Sr2MnScO6 (Fm-3m)
functional: HSE
calculated gap of one spin: 4.43 eV

La3Mg4In4 (Immm)
functional: r²SCAN
plasma frequency: 2.41 eV
rms Fermi velocity: 4.44 ×10⁵ m/s
resistivity times mean free path: 40.2 ×10⁻¹⁶ Ω m²
lowest plasma frequency: 1.67 eV
highest plasma frequency: 2.98 eV
resistivity times mean free path along best axis: 26.8 ×10⁻¹⁶ Ω m²

Pbcm CaNb2O4(010) on R-3m Al4C3(0001)
functional: r2SCAN+rVV10
work of separation: 0.52 J/m²
shortest distance across: 2.78 Å
interface dipole: -0.14 eV

Cu2MnTi3S8 (R-3m)
functional: r²SCAN
quadrupole coupling size (Mn): 4.13 MHz
highest NQR line (Mn): 1.24 MHz
field gradient Vzz (Ti): 1.87 ×10²¹ V/m²
field gradient's asymmetry (Ti): 0.30
quadrupole coupling size (Ti): 11.1 MHz
highest NQR line (Ti): 2.37 MHz

MgFeAl4 (Pmma)
functional: r²SCAN
plasma frequency: 3.84 eV
rms Fermi velocity: 5.98 ×10⁵ m/s
resistivity times mean free path: 21.8 ×10⁻¹⁶ Ω m²
lowest plasma frequency: 3.52 eV
highest plasma frequency: 4.36 eV
resistivity times mean free path along best axis: 17.1 ×10⁻¹⁶ Ω m²

Tm4BS3 (Cmmm)
functional: isotropic Eliashberg theory in r2SCAN
superconducting temperature by isotropic Eliashberg theory in r2SCAN, with any correction for spin-orbit coupling: 0.0 K

MgMnVF6 (P4_2nm)
functional: r2SCAN+U
calculated least direct gap: 2.58 eV

Y8GeP3Se4 (R-3m), S substituting for P, 1 in 6
functional: GGA-PBEsol
substitution energy: -0.75 eV

BaSrZr2As4O16 (C2/m), [010]–[001] shear strain: +1.2%
functional: r²SCAN
remark: doubtful
hole mass (harmonic mean over directions): 4.138 m_e

Ba2ZrMoO6 (I4/mmm)
functional: r2SCAN+U
energy above hull: 2 meV/atom
density: 6.50 g/cm³

Tl2NiTiO6 (C2/m)
functional: r2SCAN+U
hole mass (along b): 1.3 m_e
hole mass (at 20° from the normal to the ab plane): 7.0 m_e

Na3RhCl6 (P-31c)
functional: r2SCAN shifted to the HSE06 gap
refractive index at 589 nm (across c): 1.81
refractive index at 589 nm (along c): 1.83

TiTaMn (Imma)
functional: r²SCAN
volume: 16.1 Å³/atom

ErSb/Ge (110) stack
functional: r²SCAN
interface energy: 0.80 J/m²

V2WCr (F-43m)
functional: r²SCAN
permittivity at 633 nm (ε1): 1.2
permittivity at 633 nm (ε2): 31

K2UOS3 (Immm)
functional: r2SCAN shifted to the HSE06 gap+SOC
calculated onset above band gap: 0.09 eV
onset of direct absorption at 10 per μm: 2.33 eV
direct absorption at 589 nm: 5.6 per μm
efficiency of an ideal solar cell 0.5 μm thick by direct absorption: 31.0 %

SrZnMn(PO4)2 (P-1)
functional: r2SCAN+U
elastic constant (C24): -6.7 GPa
elastic constant (C25): 6.2 GPa
elastic constant (C26): 5.6 GPa
elastic constant (C34): 5.8 GPa
elastic constant (C35): 5.9 GPa
elastic constant (C36): 3.3 GPa

ZrNi2Au (I-4m2)
functional: r²SCAN
colour CIELAB (L*): 80
colour CIELAB (a*): -2
colour CIELAB (b*): -1
colour CIELAB (C*): 2

RuRhPt4Al6 (I4/mmm)
functional: LDA
remark: doubtful: it includes the strain energy of another functional's geometry
energy of mixing from RhPt2Al3 and RuPt2Al3 in the P4/mmm structure: 0.225 meV/atom

Mn2WF7(100) surface (C2)
functional: r2SCAN+U
surface ionization energy: 6.26 eV

TiNiSb (F-43m)
functional: r²SCAN
remark: metallic, and in good metals electrons carry most of the heat
electronic thermal conductivity by Wiedemann Franz at 300 K: 14 W/(m K)
bulk over shear modulus: 2.01
longitudinal sound speed: 5.47 km/s
transverse sound speed: 2.99 km/s
mean sound speed: 3.34 km/s
Debye temperature: 384 K
minimum lattice thermal conductivity: 0.95 W/(m K)

Au2O(SeO3)2 (Pba2), interstitial Li
functional: DD-RSH-CAM
remark: further charges may be stable
transition level above valence band (+1/0): 2.98 eV
transition level below conduction band (+1/0): 1.17 eV

GdIr2Si2 (P4/nmm)
functional: r²SCAN
volume: 16.7 Å³/atom

Cs2Si2Te2S3 (P2_13)
functional: a learned potential, on a structure that the potential relaxed and DFT didn't
volume by a learned potential, on a structure that it relaxed and DFT didn't: 36.67 Å³ per atom
formation energy by a learned potential, on a structure that it relaxed and DFT didn't: -0.933 eV per atom
energy above rivals by a learned potential, on a structure that it relaxed and DFT didn't: 40 meV per atom